First-principles data

## Ge2Bi5 (R-3m)
r2SCAN+rVV10 results
unit cell volume (hexagonal axes): 612.4 Å³
number of formula units Z: 3

## Y3AuZn2 (P4/mmm)
r2SCAN meta-GGA results
unit cell volume: 136.5 Å³
number of formula units Z: 1